DFT results

crystal; symmetry; case; functional; binding energy for single-S insertion [eV]; volume change on inserting one S atom [Å³]; ΔM_tot of the cell on adding one S atom [Bohr magnetons]
monoclinic mercury zinc telluride Hg2ZnTe3; Cc; S at an interstitial site (S_i); r²SCAN+rVV10; -0.95; 22.1; 0.00